First-principles data

compound	space group	theory	harmonic heat capacity at 298 K by a learned potential [J/(mol K)]
KMgAsO4	P63, no. 173	a learned potential, harmonic, at constant volume, on a structure that the potential relaxed and DFT didn't	128.8